First-principles data

The neutral point defect Va_{Sn} in hexagonal La3AgSnS7 (P6_3) (Sn-rich conditions) was studied in DFT-r2SCAN (remark: ends as S on Sn's site beside a vacancy of S), where its change of net moment equals 0.0 μB.
The neutral point defect Va_{Sr} in monoclinic Sr2P2S6 (P2_1/c) (Sr-rich conditions) was studied in DFT-r2SCAN, where its change of net moment equals 0.0 μB.
The neutral point defect Va_{Ba} in orthorhombic BaV6O11 (Cmcm) (Ba-rich conditions) was studied in r²SCAN+U, where its change of net moment equals -2 μB.
Within r²SCAN+U, a neutral O vacancy in BaV3O8 (P21/m) (site 2e at 0.17 0.25 0.07, O-rich) is found to have a change of net moment of 2 μB.
Within r²SCAN+U, the neutral point defect Va_{O} in monoclinic BaMn2O(PO4)2 (C2) (Wyck. 2b, frac. coords. 0 0.68 0.5, O-rich environment) is found to have a change of net moment of 2 μB.
The neutral point defect Va_{Ge} in tetragonal Zn2GeSiP4 (I-4) (Ge-rich conditions) was studied in DFT-r2SCAN (remark: ends as P on Ge's site beside a vacancy of P), where its change of net moment equals 0.0 μB.
Within r²SCAN+U, a neutral Ni vacancy in NiVF6 (P-1) (Ni-rich) is found to have a change of net moment of 0.0 μB.
Within r²SCAN+rVV10, the neutral point defect Va_{Si} in tetragonal Ag2MgSiTe4 (I-42m) (Si-rich conditions) is found to have a change of net moment of 0.0 μB.